Simulation summary

formula; space group; functional; remark; result; observed
K3As11; Pbcn, No. 60; r2SCAN+rVV10; -; "E_hull 0.0 meV/atom; cohesive energy per atom 2.93 eV atom⁻¹; mass density 3.73 g/cm3"; -
Ra2InTaO6; Fm-3m, No. 225; r2SCAN meta-GGA; -; "E_hull 0.0 meV/atom; cohesive energy per atom 5.93 eV atom⁻¹; mass density 9.47 g/cm3; DFT+SOC formation energy -2.893 eV atom⁻¹"; -
NaNd(SeO4)2; I-4m2, No. 119; r2SCAN meta-GGA; 4f levels left out; "E_hull 0.0 meV/atom; mass density 4.46 g/cm3"; -
MgScO(BO3); Pmc2_1, No. 26; r2SCAN meta-GGA; -; "E_hull 18 meV/atom; cohesive energy per atom 6.53 eV atom⁻¹; mass density 3.34 g/cm3"; MgScO(BO3) (warwickite, Pnma): density 3.325 g/cm³ (X-ray diffraction)
La6NiGe2S14; P3, No. 143; r2SCAN meta-GGA; -; "E_hull 0.0 meV/atom; cohesive energy per atom 5.21 eV atom⁻¹; mass density 4.56 g/cm3"; La6NiGe2S14 (hexagonal, P63): density 4.626 g/cm³ (X-ray)
Tl3Ba2US6; C2/m, No. 12; r2SCAN+rVV10; -; "E_hull 11 meV/atom; cohesive energy per atom 4.49 eV atom⁻¹; mass density 6.13 g/cm3; DFT+SOC formation energy -1.463 eV atom⁻¹"; -
K4Rh3IrO8; R-3m, No. 166; r2SCAN meta-GGA; -; "E_hull 13 meV/atom; cohesive energy per atom 4.34 eV atom⁻¹; mass density 6.44 g/cm3; DFT+SOC formation energy -1.246 eV atom⁻¹; binding energy per atom relative to free atoms (SOC included) 4.26 eV atom⁻¹"; -
Cs2K3NpS6; C2/m; r2SCAN+rVV10; -; "E_hull 161 meV/atom; cohesive energy per atom 3.60 eV atom⁻¹; mass density 3.55 g/cm3; DFT+SOC formation energy -1.319 eV atom⁻¹"; -
MgCd3Te4; P-43m, No. 215; r2SCAN+rVV10; -; "E_hull 2 meV/atom; cohesive energy per atom 2.62 eV atom⁻¹; mass density 5.28 g/cm3; DFT+SOC formation energy -0.634 eV atom⁻¹"; -
C14H8Cd3N10S6; P-1, No. 2; r2SCAN+rVV10; -; "E_hull 264 meV/atom; cohesive energy per atom 4.77 eV atom⁻¹; mass density 2.32 g/cm3"; -
C8H11N9O5; P2_1/m, No. 11; r2SCAN+rVV10; -; "E_hull 374 meV/atom; cohesive energy per atom 4.56 eV atom⁻¹; mass density 1.63 g/cm3"; -
BiPaTe4; P2/m; r2SCAN+rVV10; -; "E_hull 46 meV/atom; cohesive energy per atom 3.86 eV atom⁻¹; mass density 6.99 g/cm3; DFT+SOC formation energy -0.601 eV atom⁻¹"; -